First-principles data

* tetragonal La2Os4Ga3CuC2 in I4mm, tetragonal: r2SCAN unit-cell volume (Z = 2) 382.7 Å³
* hexagonal La2Y3Ge3 in P6_3/mcm, hexagonal: r2SCAN volume of the unit cell 440.8 Å³, number of formula units Z 2
* Nb in Im-3m: PBEsol unit cell volume 34.90 Å³, number of atoms in the cell 2
* tetragonal Ca2CrMoO8 in I-4m2, tetragonal: PBEsol volume of the conventional unit cell (Z = 2) 339.8 Å³
* rhombohedral CsNaInBi in R3m, rhombohedral: HSE12 cell volume V (hexagonal axes) 508.1 Å³, number of formula units Z 3
* MnFe2PdCo2 in P2/m: MACE-MPA-0 (machine-learned potential) volume of the conventional unit cell (6 atoms) 76.34 Å³
* monoclinic K4Na2TeO6 in P2_1/c, monoclinic: r2SCAN conventional cell volume 399.4 Å³, number of atoms in the cell 26
* tetragonal LaMnGa in P4/nmm, tetragonal: r2SCAN volume of the unit cell 141.8 Å³, number of atoms in the cell 6
* tetragonal CsCaI2Cl in P4/mmm, tetragonal: r2SCAN+rVV10 unit cell volume 202.7 Å³, number of atoms in the cell 5, volume per atom 40.53 Å³
* trigonal WReSSe3 in P3m1, trigonal: PBE+D3(BJ) cell volume V 113.0 Å³, number of formula units Z 1
* tetragonal Sc2BiAs in P4/nmm, tetragonal: r2SCAN unit-cell volume (Z = 2) 191.1 Å³
* InGaAs2 in P4/nmm: HISS cell volume V 175.9 Å³, number of formula units Z 2, volume per atom 21.99 Å³